P63/mmc CrSb(10-10) on Pnma Na2S5(110) by r2SCAN+rVV10 (remark: this method failed a lab check: work of separation) -> work of separation 1.42 J/m²
CsAg2YCl6 (space group R-3) by TM -> mean electron effective mass 0.47 electron masses
B2 rhodium aluminide, -1% biaxial strain parallel to (110) by HSE03 -> lowest optical phonon at the zone centre (negative if imaginary) 278.5 cm⁻¹
SiAsN (space group #198) by PET-OMAD-S (machine-learned potential) -> volume 12.1 Å³ per atom
Nb$_2$BaKO$_6$ (space group #225), (110) facet by r²SCAN -> work function 3.33 eV
Bi$_2$InY, (110) slab, about 9 Å thick, with lutetium in place of the outermost yttrium by MS0 -> work function 3.89 eV
WNi$_2$Fe (space group #123), manganese atom occupying an iron lattice site, 12.5% Mn-doped by HSE06 -> density of states within about 0.4 eV of the Fermi level 0.435 states/eV per atom
RuMn$_2$CoN$_4$ (space group #1) by r²SCAN -> elastic constant (C24) 3.5 GPa, elastic constant (C25) 14.0 GPa, elastic constant (C26) -4.4 GPa, elastic constant (C34) -5.3 GPa, elastic constant (C35) -4.4 GPa, elastic constant (C36) 3.4 GPa